YCu3O3 [R-3c] by r2SCAN → density 6.84 g/cm^3, formation energy with respect to competing phases 566 meV/atom, crystal binding energy relative to isolated atoms 4.62 eV per atom, N(EF) 0.08 per eV per atom